Simulation summary

1. Ir1 Nb2 Se6 [C2/m, #12]: r²SCAN+rVV10 plasma frequency 1.97 eV, vF,rms 4.17 ×10⁵ m/s, product of electrical resistivity ρ and carrier mean free path λ 53.4 ×10⁻¹⁶ Ω m², ωp,min 0.41 eV, maximum Drude plasma frequency 3.33 eV, resistivity–mean free path product along the best axis 18.7 ×10⁻¹⁶ Ω m²
2. Ir2 Ni1 Y2 [Immm, #71]: r2SCAN average Bader charge of Y 1.69 e, average Bader charge of Ni -0.30 e, average Bader charge of Ir -1.54 e
3. Tl2YInCl6 [R3]: r²SCAN+rVV10 per-atom electron population of the occupied In(5p) states 0.8, per-atom electron population of the occupied Cl(3p) states 5.4, band center ε_3p − E_VBM of occupied Cl states -2.60 eV
4. Al1 Au2 Pd1 [Fmmm, #69]: r2SCAN absorption cross section per unit volume of a small sphere in water from 400 to 700 nm 20 μm²/μm³, absorption cross section per unit volume of a small sphere in water from 700 to 1350 nm 4.3 μm²/μm³
5. Bi2 Cd1 Sn1 [Pmmn, #59], on the lattice of HgSnBi2: r2SCAN near-Fermi-level density of states (DOS, window half-width ≈ 0.2 eV) 0.451 states/eV per atom
6. Mo2 Sb1 Se2 [P2₁/m, #11]: r2SCAN density of states at the Fermi level with spin-orbit coupling 0.42 per eV per atom
7. defect chalcopyrite CdGa₂Te₄, at 600 K: r²SCAN+rVV10 lattice thermal conductivity κL in the a direction 1.6 W m-1 K-1, b-direction phonon thermal conductivity kph 1.6 W m-1 K-1, κ_lat (c axis) 1.8 W m-1 K-1
8. Cu1 O4 S1 [P2₁/m, #11]: r²SCAN+rVV10 CB effective mass mn* within the layers 15 m_e, n-type DOS effective mass 25 m_e, conduction-band effective DOS at room temperature 3.2e+21 cm^-3, energy difference from the first conduction band to the next with the same spin 0.00 eV, hole effective mass mh* 7.6 m_e, effective mass of holes within the layers 5.7 m_e
9. Pb4SnS5 [I4/mmm], (001) surface: r2SCAN specific surface energy 0.23 J m⁻²
10. Al1 Ba2 Cu2 F12 [P1̄, #2]: r2SCAN theoretical smallest direct band-gap energy Eg,dir 0.29 eV
11. Mo (110) (Im3̄m)/Si₃Ge (112) (P4̄m2) [diamond structure (110)] interface: r²SCAN+rVV10 (remark: this method failed a lab check: work of separation) ideal work of separation (W_sep) 3.86 J m⁻²
12. LiNbO3-type PbZnO₃ [R3c, #161]: r²SCAN + spin-orbit coupling (remark: The undoped crystal's own electrons and holes change the coefficient by 10 μV/K or more up to 10¹⁹ per cm³ at 300 K, up to 10²⁰ at 600 K and up to 10²¹ at 900 K, and the second set's often at heavier doping and lower temperature too. Those values, of which some even have their sign reversed, hang on the gap, and on giving electrons and holes the same relaxation time. r2SCAN usually makes a gap too narrow. HSE06 gives these bands a gap of 1.19 eV) intrinsic Seebeck coefficient along the a axis at room temperature -285 μV/K, intrinsic Seebeck coefficient along the a axis at 600 K -150 μV/K, intrinsic Seebeck coefficient along the a axis at 900 K -120 μV/K, undoped c-axis Seebeck coefficient at room temperature -306 μV/K, undoped c-axis Seebeck coefficient at 600 K -152 μV/K, undoped c-axis Seebeck coefficient at 900 K -119 μV/K
13. Ca1 O6 Ra2 Ru1 [Fm3̄m, #225]: r2SCAN ⟨V_Bader⟩(Ra) 25.3 Å^3, ⟨V_Bader⟩(Ca) 10.9 Å^3, ⟨V_Bader⟩(Ru) 9.2 Å^3, ⟨V_Bader⟩(O) 13.3 Å^3
14. TiSi/AlGaSb₂ (001) interface: r2SCAN specific interfacial energy 1.37 J m⁻²
15. W (100)/1L-Bi₂Te₃ junction: r²SCAN+rVV10 (remark: the sheet didn't stay whole) unrelaxed work of adhesion 4.010 J m⁻², sheet-to-surface distance 1.856 Å, WF of the contact 4.205 eV, vacuum level (VL) shift due to the added sheet 0.234 eV
16. Sc4Pt2In [P63/mmc]: r2SCAN reflection dip wavelength λ_dip 430 nm, dip reflectance 36 %
17. C2 In1 Si1 Zr4 [P6̄m2, #187]: r2SCAN electric field gradient Vzz at In -25.9 ×10²¹ V/m², In-site field-gradient asymmetry parameter 0.00, magnitude of CQ(In) 483 MHz, highest zero-field quadrupole resonance frequency of the In nuclei 80.5 MHz, electric field gradient Vzz at Si -8.89 ×10²¹ V/m², Si-site field-gradient asymmetry parameter 0.00
18. Zr2InN [P63/mmc], -1% biaxial strain in the (11-20) plane: PBEsol wavenumber of the lowest-lying optical phonon at the Brillouin zone centre (negative if imaginary) 67.77 cm^-1
19. Sr2NbN3 [C2/c], Nb on Sr's site, site 8f at 0.23 0.12 0.42: r²SCAN with HSE06 band edges acceptor ionization energy (0/1−) 3.02 eV
20. Ag2 Cr1 F8 [P1̄, #2]: r2SCAN effective mass of electrons at an angle of 4° to the crystallographic a axis 0.43 m_e, electron effective mass at 7° from the normal to the ab plane 3.3 m_e, me* at 8° from b 12 m_e
21. C1 P2 Sc4 [Pbam, #55]: r2SCAN worst-axis ρ0λ 43.9 ×10⁻¹⁶ Ω m², spin polarization of the current -3 %
22. Br1 Ca1 I2 K1 [P1, #1]: PBEsol E_f -1.84 eV atom⁻¹
23. Ge1 Pt2 [P4/nmm, #129]: r2SCAN plasma frequency 3.33 eV, vF,rms 6.48 ×10⁵ m/s, product of electrical resistivity ρ and carrier mean free path λ 31.2 ×10⁻¹⁶ Ω m², ωp,min 2.66 eV, maximum Drude plasma frequency 3.62 eV, resistivity–mean free path product along the best axis 26.1 ×10⁻¹⁶ Ω m²
24. ordered Ba₃Sb₀.₅P₁.₅ [P2₁/m, #11]: r²SCAN+rVV10 ⟨V_Bader⟩(Ba) 32.9 Å^3, ⟨V_Bader⟩(Sb) 58.2 Å^3, ⟨V_Bader⟩(P) 47.3 Å^3